Computed values

the study of doping limits (r2SCAN, against HSE06's band edges) gives tetragonal BeCdP4Sn2 (I-4) a n-type doping limit below the conduction-band bottom of 0.15 eV and a p-type doping limit above the valence-band top of 0.22 eV.